Computed values

[HSE12s] hcp metallic lithium in P63/mmc: volume of the conventional unit cell = 41.75 Å³, number of atoms in the cell = 2, volume per atom = 20.88 Å³
[r²SCAN] Ir2ZnGe in Fm-3m: unit cell volume = 220.5 Å³, number of atoms in the cell = 16